Within r2SCAN, Co2AlSi [P4/mmm] is found to have a unit cell volume of 43.56 Å³ and a number of atoms in the cell of 4.
Heusler YPd2Sn was studied in LDA, where its unit cell volume (16 atoms) equals 291.3 Å³.
Within r2SCAN, Ba3Zn2Sb4 [C2/m] is found to have a unit cell volume of 607.7 Å³ and a number of formula units Z of 2.
Within PBEsol, NbSnO4 [P2/c] is found to have a unit cell volume of 147.6 Å³ and a number of atoms in the cell of 12.